When amorphous La0.6Zr0.4OxNy (N/(N+O) = 0.1) is calculated with r2SCAN+rVV10 (remark: a learned potential made the glass), the material density is 5.99 g/cm^3.
We ran r2SCAN on CdZn3Be4Se8 (Pm) and found that its D_calc is 4.95 g/cm^3 and its crystal binding energy relative to isolated atoms is 3.40 eV atom⁻¹.
When Ir3OsP3Te3Se2 (R3) is calculated with r2SCAN+rVV10, the D_calc is 10.58 g/cm^3, the energy relative to the most stable decomposition products is 133 meV per atom and the crystal binding energy relative to isolated atoms is 5.02 eV atom⁻¹.
When amorphous B20Fe68Zr12 is calculated with r2SCAN (remark: a learned potential made the glass), the material density is 7.183 g/cm^3 and the formation energy per atom is -0.031 eV atom⁻¹.